Computed values

Within N12, CaRh3InGe (space group P-6m2) is found to have a conventional cell volume of 109.9 Å³, a number of formula units Z of 1 and a volume per atom of 18.31 Å³.
Cs2K4I5Br (space group Amm2) was studied in hybrid DFT (HSE06), where its conventional cell volume (24 atoms) equals 1195 Å³.
PrMoO4Br (space group C2/m) was studied in hybrid DFT (HSE06), where its conventional cell volume (Z = 8) equals 1095 Å³ and its volume per atom equals 19.56 Å³.
Within hybrid DFT (HSE06), Si3Ge2C (space group Imm2) is found to have a conventional cell volume of 202.9 Å³, a number of atoms in the cell of 12 and a volume per atom of 16.91 Å³.
ScKTe2 (space group P-3m1) was studied in PET-OMat-S (machine-learned potential), where its conventional cell volume (Z = 1) equals 133.3 Å³.
ScWP2 (space group P21/c) was studied in r2SCAN+rVV10, where its conventional cell volume (Z = 20) equals 1334 Å³.
CaNi2P4 (space group I4/mmm) was studied in DFT-PBEsol, where its conventional cell volume (Z = 2) equals 225.7 Å³.
LaPt3Se4 (space group Pm-3n) was studied in DFT (LDA), where its conventional cell volume equals 333.4 Å³ and its number of formula units Z equals 2.
ordered Hg0.5Cd0.5S (space group Pmn2_1) was studied in r2SCAN+rVV10, where its conventional cell volume (8 atoms) equals 202.6 Å³.
KCeNi2Sb2 (space group P-3m1) was studied in DFT-PBE, where its conventional cell volume (6 atoms) equals 154.6 Å³.
CoPtNi2Si4 (space group I4mm) was studied in DFT-PBEsol, where its conventional cell volume equals 190.7 Å³ and its number of formula units Z equals 2.
Ti4AlPbC2 (space group P-6m2) was studied in DFT (r2SCAN), where its conventional cell volume (Z = 1) equals 117.8 Å³.
Within DFT (r2SCAN), K4Te2(CO3) (space group Pmmn) is found to have a conventional cell volume (Z = 2) of 517.8 Å³.
anatase TiO2 (space group I41/amd) was studied in MACE-MPA-0 (machine-learned potential), where its conventional cell volume equals 141.7 Å³ and its number of atoms in the cell equals 12.
Within PBE0, LaYSc2O6 (space group Pmc2_1) is found to have a conventional cell volume (20 atoms) of 254.6 Å³.
CdBe3STe3 (space group R3m) was studied in DFT-PBEsol, where its conventional cell volume (hexagonal axes) equals 543.7 Å³, its number of atoms in the cell equals 24 and its volume per atom equals 22.65 Å³.
Y2Te3 (space group P-3m1) was studied in DFT-PBE, where its conventional cell volume (Z = 1) equals 190.1 Å³ and its volume per atom equals 38.02 Å³.
MgYPdSi2 (space group F222) was studied in PET-OMAD-S (machine-learned potential), where its conventional cell volume equals 350.0 Å³ and its number of atoms in the cell equals 20.
Au2Sn2O3 (space group Pm) was studied in r2SCAN+rVV10, where its conventional cell volume (70 atoms) equals 1015 Å³.
Within PET-MAD-S 1.6 (machine-learned potential), TlAlO2 (space group Fd-3m) is found to have a conventional cell volume of 511.9 Å³ and a number of formula units Z of 8.
Ru2PO5 (space group I41/amd) was studied in DFT (r2SCAN), where its conventional cell volume (Z = 4) equals 365.8 Å³.
Fe2MnGa (space group Fm-3m) was studied in PBE+D3, where its conventional cell volume equals 179.5 Å³ and its number of atoms in the cell equals 16.
Within rVV10, PtCo3Al4 (space group Im-3m) is found to have a conventional cell volume (16 atoms) of 202.7 Å³ and a volume per atom of 12.67 Å³.
LaCoIr (space group Imma) was studied in r2SCAN+SOC, where its conventional cell volume equals 209.3 Å³, its number of atoms in the cell equals 12 and its volume per atom equals 17.44 Å³.